We ran r2SCAN on LaPdIn2Si (Imm2) and found that its near-Fermi-level density of states (DOS, window half-width ≈ 0.2 eV) is 0.247 states/eV per atom, its unscreened plasma energy averaged over polarisation directions is 3.525 eV and its mean ρ0 × λ over crystal directions is 27.28 10⁻¹⁶ Ω m². We ran PBEsol on TiInSeS (R3m) and found that its near-Fermi-level density of states (DOS, window half-width ≈ 0.2 eV) is 0.528 states/eV per atom, its mean carrier speed at the Fermi energy is 4.039 10⁵ m/s, its G_VRH is 17.85 GPa, its VRH-averaged elastic modulus E is 47.70 GPa, its elastic stiffness coefficient c11 is 103.3 GPa and its elastic stiffness coefficient c12 is 42.88 GPa. When a (101) film of BaMgAu (about 12 Å thick (on the ordered crystal's own axes), with Cu for the outermost Au) is calculated with BEEF-vdW, the near-Fermi-level density of states (DOS, window half-width ≈ 0.2 eV) is 0.762 states/eV per atom. We ran AM05 on NpAu2Ge2 (I4/mmm) (+0.75% uniaxial strain along [100]) (remark: not the ground state) and found that its near-Fermi-level density of states (DOS, window half-width ≈ 0.2 eV) is 2.240 states/eV per atom, its electron spin polarization in an energy window around EF is 88.26 % and its maximum spin magnetic moment on a single atom is 3.887 Bohr magnetons.